Computed values

1. InZn$_{2}$Ba$_{2}$ in No. 71: r2SCAN unit-cell volume (Z = 2) 317.0 Å³
2. B$_{11}$C$_{12}$N$_{9}$ in No. 6: r2SCAN conventional cell volume 298.9 Å³, number of atoms in the cell 32
3. VY$_{2}$Te$_{5}$ in No. 5: r²SCAN+rVV10 volume of the unit cell 5013 Å³, number of formula units Z 20
4. hcp elemental ruthenium: rVV10 volume of the conventional unit cell (2 atoms) 28.30 Å³, volume per atom 14.15 Å³
5. Mg$_{4}$FrSb$_{3}$ in No. 123: r²SCAN+rVV10 unit cell volume (8 atoms) 256.7 Å³, volume per atom 32.09 Å³
6. Fe$_{2}$MgY in No. 51: r2SCAN cell volume V 152.8 Å³, number of formula units Z 2
7. Fe$_{2}$ErSi$_{2}$ in No. 139: PBEsol cell volume V 143.5 Å³, number of atoms in the cell 10, volume per atom 14.35 Å³
8. BiCuK$_{6}$O$_{2}$ in No. 65: r²SCAN+rVV10 cell volume V 554.8 Å³, number of atoms in the cell 20
9. AuPt$_{3}$ in No. 15: PBEsol unit cell volume (Z = 4) 246.8 Å³
10. La$_{2}$KRbSe$_{4}$ in No. 12: PBE volume of the conventional unit cell (16 atoms) 541.2 Å³
11. Ti$_{4}$KAs$_{5}$ in No. 187: PBEsol cell volume 190.9 Å³, number of atoms in the cell 10
12. neighborite (sodium magnesium trifluoride): r²SCAN, at 300 K with vibrations volume of the unit cell (Z = 4) 228.0 Å³